Calculated properties

crystal; space group; functional; B/G; longitudinal sound velocity [km s⁻¹]; transverse sound velocity [km s⁻¹]; average elastic wave velocity vm [km s⁻¹]; Debye temperature (ΘD) [K]; κph,min [W/m·K]
barium copper zinc phosphide Ba2CuZn2P3; P63/mmc; r2SCAN; 1.51; 4.85; 2.87; 3.18; 335; 0.74